First-principles data

Ba₆PdSb₂ (P6̄2m, #189)
functional: r2SCAN+rVV10
bulk modulus: 24.3 GPa

CTA (CsTiO(AsO₄))
functional: r²SCAN
⟨q_Bader⟩(Cs): 0.90 e
⟨q_Bader⟩(Ti): 2.38 e
⟨q_Bader⟩(As): 2.84 e
⟨q_Bader⟩(O): -1.22 e